Within r2SCAN meta-GGA, IrTi$_{3}$Zr$_{2}$ (No. 166) is found to have a unit-cell volume (hexagonal axes) of 329.7 Å³ and a number of formula units Z of 3. Cd$_{5}$Ge$_{3}$O$_{8}$ (No. 8) was studied in rVV10, where its conventional cell volume (32 atoms) equals 554.0 Å³ and its volume per atom equals 17.31 Å³. Ag2Zn3Ga8 (Cmmm) was studied in r2SCAN meta-GGA, where its cell volume (Z = 2) equals 469.3 Å³ and its volume per atom equals 18.05 Å³. Within HSE06 hybrid DFT, NbLuPb$_{2}$O$_{6}$ (No. 146) is found to have a unit cell volume (hexagonal axes) of 433.8 Å³ and a number of atoms in the cell of 30. PtMnBr$_{6}$ (No. 148) was studied in vdW-DF-cx, where its cell volume V (hexagonal axes, 24 atoms) equals 585.0 Å³. Within r2SCAN meta-GGA, CsLaSe$_{2}$ (No. 166) is found to have a volume of the conventional unit cell (hexagonal axes, Z = 3) of 438.0 Å³. V$_{3}$NbO$_{10}$ (No. 1) was studied in SevenNet-0+D3(BJ) (machine-learned potential), where its volume of the conventional unit cell (14 atoms) equals 152.7 Å³ and its volume per atom equals 10.91 Å³. Bi$_{3}$Sc$_{4}$Se (No. 65) was studied in r²SCAN+rVV10, where its cell volume equals 401.9 Å³ and its number of formula units Z equals 2. Within r2SCAN meta-GGA, SrCuIn (Pnma) is found to have a conventional cell volume (12 atoms) of 295.0 Å³ and a volume per atom of 24.58 Å³. Within PET-OMat-S (machine-learned potential), CoCr$_{3}$ (No. 63) is found to have a cell volume (16 atoms) of 183.2 Å³. Zn$_{2}$Pt$_{9}$Sb (No. 123) was studied in DFT-LDA, where its unit-cell volume equals 177.7 Å³ and its number of formula units Z equals 1. CdBi$_{2}$S$_{4}$ (No. 12) was studied in r²SCAN+rVV10, where its unit-cell volume (14 atoms) equals 366.7 Å³ and its volume per atom equals 26.19 Å³. Within BEEF-vdW, Zn$_{2}$MgSrSi$_{2}$ (No. 164) is found to have a volume of the unit cell of 123.4 Å³, a number of formula units Z of 1 and a volume per atom of 20.57 Å³. SnNi$_{2}$As (No. 57) was studied in r²SCAN+rVV10, where its unit cell volume (16 atoms) equals 243.5 Å³. InGaAsBi (No. 156) was studied in PET-OMAD-S (machine-learned potential), where its unit-cell volume equals 119.4 Å³ and its number of formula units Z equals 1. Mo$_{4}$FeSr$_{5}$O$_{15}$ (No. 12) was studied in r2SCAN meta-GGA, where its unit-cell volume (Z = 2) equals 625.0 Å³ and its volume per atom equals 12.50 Å³.